DFT (r2SCAN) run on Ti12IrIn3 in P4/mmm finished: density = 6.43 g/cm³
r²SCAN+U run on NaFe2PtO4 in P-3m1 finished: density = 7.34 g/cm³, energy above competing phases = 58 meV/atom, states at Fermi level = 0.06 per eV per atom
DFT (r2SCAN) run on Ti3Ir in Immm finished: density = 8.951 g/cm³, mean distance to the nearest neighbour = 2.672 Å, lattice constant a = 3.074 Å, lattice constant b = 4.440 Å, lattice constant c = 9.131 Å, mean distance from the Ir site to its 8 nearest neighbours = 2.681 Å
DFT (r2SCAN) run on Pd13Au3 in Amm2 finished: density = 13.26 g/cm³, energy above competing phases = 11 meV/atom, cohesive energy = 3.99 eV/atom, states at Fermi level = 1.27 per eV per atom
DFT (r2SCAN) run on MgB6 in Pm-3m finished: density = 2.15 g/cm³, energy above competing phases = 127 meV/atom, cohesive energy = 5.59 eV/atom
r²SCAN+rVV10 run on amorphous Si50Al37Ca13 oxide (remark: a learned potential made the glass) finished: density = 2.648 g/cm³, Young's modulus = 82.991 GPa, mean coordination of the cations = 4.412, mean bond length = 1.838 Å, formation energy = -3.110 eV/atom
DFT (r2SCAN) run on SrPbTiSnS6 in P21/m finished: density = 4.83 g/cm³, energy above competing phases = 18 meV/atom, cohesive energy = 4.25 eV/atom
DFT (r2SCAN) run on NbCo2Sb in Fm-3m finished: density = 9.393 g/cm³, mean distance to the nearest neighbour = 2.673 Å, lattice constant a = 6.172 Å, mean distance from the Sb site to its 8 nearest neighbours = 2.673 Å
r²SCAN+rVV10 run on ZnIn2Se4 in I-4 finished: density = 5.41 g/cm³, energy above competing phases = -19 meV/atom, cohesive energy = 3.28 eV/atom; vs lab value: density = 5.443 g/cm³ (tetragonal, calculated from measured lattice constants)
DFT (r2SCAN) run on SrPdO(PO4) in C2/c finished: density = 4.87 g/cm³
DFT (r2SCAN) run on MgRhPdGa in F-43m finished: density = 8.81 g/cm³
rVV10 run on CdHg2S3 in P1 finished: density = 7.048 g/cm³, mean distance to the nearest neighbour = 2.461 Å, lattice constant a = 4.168 Å, lattice constant b = 7.135 Å, lattice constant c = 10.36 Å, mean distance from Hg to its 2 nearest neighbours = 2.456 Å
r²SCAN+rVV10 run on amorphous 32.5In2O3·34.4ZnO·33.1SnO2 (remark: a learned potential made the glass) finished: density = 6.535 g/cm³, Young's modulus = 105.980 GPa, mean coordination of the cations = 5.336, mean bond length = 2.094 Å, formation energy = -1.725 eV/atom
hybrid DFT (HSE06) run on MgY2HfO6 in R-3 finished: density = 6.266 g/cm³, mean distance to the nearest neighbour = 2.110 Å, lattice constant a = 5.600 Å, lattice constant c = 13.95 Å, mean distance from the Y site to its 3 nearest neighbours = 2.210 Å
r²SCAN+rVV10 run on a-Ge35Sb32S33 (remark: a learned potential made the glass) finished: density = 4.64 g/cm³
r²SCAN+rVV10 run on CsRbInSb2 in Pnma finished: density = 4.55 g/cm³, cohesive energy = 2.53 eV/atom
hybrid DFT (HSE06) run on HfPtO4 in I41md finished: density = 10.35 g/cm³, mean distance to the nearest neighbour = 2.001 Å, lattice constant a = 6.660 Å, lattice constant c = 6.329 Å, mean distance from the Hf site to its 6 nearest neighbours = 2.067 Å
DFT (r2SCAN) run on Nb2W2VC5 in P3m1 finished: density = 10.37 g/cm³, mean distance to the nearest neighbour = 2.183 Å, lattice constant a = 2.956 Å, lattice constant c = 14.06 Å, mean distance from the V site to its 6 nearest neighbours = 2.150 Å
r²SCAN+U run on MgNi2(BO3)2 in Pnnm finished: density = 4.28 g/cm³, energy above competing phases = 18 meV/atom
r²SCAN+rVV10 run on ZnBeS2 in Pmc21 finished: density = 3.44 g/cm³, energy above competing phases = 25 meV/atom, cohesive energy = 4.01 eV/atom
r²SCAN+rVV10 run on amorphous 35.1In2O3·64.9SnO2 (remark: a learned potential made the glass) finished: density = 6.740 g/cm³, Young's modulus = 117.605 GPa, mean coordination of the cations = 5.744, mean bond length = 2.112 Å, formation energy = -1.772 eV/atom
DFT (r2SCAN) run on Sc3PdAl3Si2 in P-62m finished: density = 4.092 g/cm³, mean distance to the nearest neighbour = 2.633 Å, lattice constant a = 6.607 Å, lattice constant c = 4.063 Å, mean distance from the Pd site to its 9 nearest neighbours = 2.654 Å
DFT (r2SCAN) run on ScGa5N6 in P-4m2 finished: density = 5.540 g/cm³, mean distance to the nearest neighbour = 1.970 Å, lattice constant a = 3.230 Å, lattice constant c = 13.72 Å, mean distance from the Ga site to its 4 nearest neighbours = 1.961 Å
r²SCAN+rVV10 run on InSn2Br5 in I4/mcm finished: density = 5.12 g/cm³, energy above competing phases = 0 meV/atom, cohesive energy = 2.94 eV/atom